Simulation summary

Li8AgAuBr6 in Immm was studied in PET-OMAD-S (machine-learned potential), where its unit-cell volume equals 631.4 Å³ and its number of formula units Z equals 2.
Within PBEsol, SrZrAsPO8 in Cm is found to have a volume of the conventional unit cell (24 atoms) of 346.5 Å³ and a volume per atom of 14.44 Å³.
Within PET-OMAD-S+D3(BJ) (machine-learned potential), InAl2P3 in P3m1 is found to have a cell volume of 128.7 Å³ and a number of atoms in the cell of 6.
Mn2Ga6P in P3m1 was studied in r2SCAN, where its conventional cell volume equals 1323 Å³ and its number of formula units Z equals 8.
Within HSE06, MnNi6Cu in P4/mmm is found to have a volume of the conventional unit cell of 91.90 Å³ and a number of formula units Z of 1.
Within RPBE, yttrium chromate(V) (YCrO4) in I4_1/amd is found to have a unit cell volume (Z = 4) of 332.6 Å³.
Within PBEsol, WFeP in Pnma is found to have a unit cell volume (12 atoms) of 141.7 Å³ and a volume per atom of 11.81 Å³.
Zn2NBr in P3m1 was studied in PBE+rVV10L, where its unit-cell volume (Z = 1) equals 72.92 Å³.
SnSeS in P21/c was studied in r2SCAN+rVV10, where its unit-cell volume equals 348.6 Å³ and its number of atoms in the cell equals 12.
Within r2SCAN, Al4Si2C5 in R-3m is found to have a unit-cell volume (hexagonal axes) of 363.7 Å³, a number of formula units Z of 3 and a volume per atom of 11.02 Å³.
La2Y3Ru2 in C2/c was studied in r2SCAN, where its unit cell volume equals 776.2 Å³, its number of formula units Z equals 4 and its volume per atom equals 27.72 Å³.
LaTi(BO3)2 in P-1 was studied in r2SCAN, where its volume of the unit cell (10 atoms) equals 114.7 Å³ and its volume per atom equals 11.47 Å³.
Within PBEsol, hexagonal tricobalt nitride is found to have a unit-cell volume (8 atoms) of 73.79 Å³ and a volume per atom of 9.224 Å³.
Within r2SCAN, Nb6Pt7 in R-3m is found to have a conventional cell volume (hexagonal axes) of 649.5 Å³ and a number of atoms in the cell of 39.
Within r2SCAN, GaAlO3 in R-3 is found to have a volume of the conventional unit cell (hexagonal axes) of 272.7 Å³ and a number of formula units Z of 6.
Pd7Pb8 in P2/m was studied in PET-MAD-S 1.6 (machine-learned potential), where its unit cell volume equals 332.8 Å³ and its number of formula units Z equals 1.
Ni3Sn-type Ti3In was studied in PBEsol, where its unit-cell volume equals 139.1 Å³, its number of atoms in the cell equals 8 and its volume per atom equals 17.39 Å³.
Within r2SCAN, Ga2S3 in Imm2 is found to have a volume of the conventional unit cell (10 atoms) of 218.7 Å³.
Rb2CdGeTe4 in Fddd was studied in r2SCAN+rVV10, where its conventional cell volume equals 2438 Å³ and its number of atoms in the cell equals 64.
Within PET-OMat-S (machine-learned potential), GaAlSb2 in P3m1 is found to have a unit-cell volume of 120.6 Å³, a number of formula units Z of 1 and a volume per atom of 30.15 Å³.
Mg2Fe3Ni9P7 in P-6 was studied in r2SCAN, where its volume of the unit cell equals 245.5 Å³ and its number of atoms in the cell equals 21.
Within MACE-MPA-0 (machine-learned potential), Al4PSb2As in Pm is found to have a cell volume V (8 atoms) of 203.7 Å³ and a volume per atom of 25.46 Å³.
Au3InO6 in C2/m was studied in r2SCAN, where its cell volume equals 273.6 Å³ and its number of atoms in the cell equals 20.
BaLa2O2 in I4/mmm was studied in PBEsol, where its unit cell volume equals 330.4 Å³, its number of formula units Z equals 2 and its volume per atom equals 33.04 Å³.
Y3VO6 in R3 was studied in r2SCAN, where its cell volume V (hexagonal axes) equals 396.1 Å³ and its number of formula units Z equals 3.
LaNi2Ga3 in P6/mmm was studied in r2SCAN, where its volume of the unit cell (Z = 1) equals 98.76 Å³ and its volume per atom equals 16.46 Å³.
CuSbAs2 in I-42d was studied in PBEsol, where its cell volume (Z = 4) equals 381.4 Å³.
Within r2SCAN, Li5Al6H4 in R-3m is found to have a unit-cell volume (hexagonal axes) of 531.0 Å³ and a number of atoms in the cell of 45.
Within PBEsol, zeta′-Au5Sn is found to have a unit-cell volume (hexagonal axes, 18 atoms) of 321.5 Å³.
iron oxychloride (FeOCl) in Pmmn was studied in r2SCAN+D3, where its unit cell volume equals 97.86 Å³ and its number of atoms in the cell equals 6.
Hf4Ru in I4/m was studied in HSE06, where its volume of the unit cell (10 atoms) equals 202.7 Å³.
TaNbRhAu in P4mm was studied in r2SCAN, where its volume of the conventional unit cell (Z = 1) equals 67.36 Å³.